First-principles data

- Ag2GeSe2S (Cmc2_1): r2SCAN+rVV10 total magnetic moment per formula unit 0.00 μB
- Ca2RuCuO6 (R3): DFT (PBEsol) (remark: another spin order may be lower) net moment per formula unit 1.0 μB
- FeZn3Se4 (P-4m2): DFT (r2SCAN) magnetic moment 0.00 μB/formula unit
- AuTaCl7 (P1): r2SCAN+D4 net moment 0.00 μB per formula unit
- RbLiHfSe3 (Cmcm): DFT (r2SCAN) net moment per formula unit 0.00 μB
- NpTlRb2F8 (I-4m2): r2SCAN+U total magnetic moment per formula unit 2.00 μB
- Sr3Mg2CoO6 (C2): r2SCAN+rVV10 (remark: another spin order may be lower) magnetic moment per formula unit 3.0 μB
- Al2Ge2O7 (C2/c): DFT (PBEsol) net magnetic moment per formula unit 0.00 μB
- Ir2MnAl (P4/mmm): DFT (r2SCAN) total spin moment 0.00 μB/formula unit
- Be6P3N (P-1): DFT (r2SCAN) total spin moment 0.00 μB/formula unit
- Sn2Se3 (P21/m): r2SCAN+rVV10 net magnetic moment 0.00 μB/formula unit
- Ta2Hf2ScN4 (R-3m): DFT (r2SCAN) magnetic moment 0.00 μB per formula unit
- ErSeF (P4/nmm): hybrid DFT (HSE06) (remark: another spin order may be lower) magnetic moment 2.92 μB/formula unit
- Li2Co2P3O11 (Cm): r2SCAN+U total magnetic moment per formula unit 0.00 μB
- Zn3MgSe4 (I-42m): r2SCAN+rVV10 net magnetic moment per formula unit 0.00 μB
- V3FeO6 (R3): DFT (r2SCAN) net moment per formula unit 9.31 μB
- CrTlS2 (R3m): r2SCAN+rVV10 magnetic moment 3.0 μB/formula unit
- CrCd7Cu16O32 (I-4): r2SCAN+U (remark: the magnetic order is undecided) magnetic moment per formula unit 3.74 μB
- Sn3VSe8 (P-3m1): rMGGAC (remark: another spin order may be lower) total spin moment per formula unit 1.05 μB
- V2O5 (Pmna): r2SCAN+rVV10 net magnetic moment per formula unit 0.00 μB
- rock-salt PbSe: r2SCAN+rVV10 total magnetic moment per formula unit 0.00 μB
- SnNi5S (P4/mmm): DFT (r2SCAN) total spin moment 0.73 μB per formula unit
- Co4(HPO2Cl)(H2PO2)3Cl4·4H2O (P1): r2SCAN+U+rVV10 total spin moment 0.00 μB per formula unit
- SnLi (P4/mmm): r2SCAN+rVV10 total spin moment 0.00 μB/formula unit